Compound & Symmetry & Theory & Colour CIELAB (L*) & Colour CIELAB (a*) & Colour CIELAB (b*) & Colour CIELAB (C*) \\
\hline
Cu2Bi2CaO4Se2 & I4/mmm & r2SCAN+rVV10 & 46 & -10 & -3 & 11 \\
Ru5TiSc2Si2 & P4/mbm & DFT-r2SCAN & 77 & -1 & -1 & 1 \\
Mn6CrGe6 & P6/mmm & DFT-r2SCAN & 77 & 0.00 & 3 & 3 \\
LaPt3Sn & I4mm & DFT-r2SCAN & 78 & -1 & 5 & 5 \\
CuYBN & P4/nmm & DFT-r2SCAN & 70 & 10 & 25 & 27 \\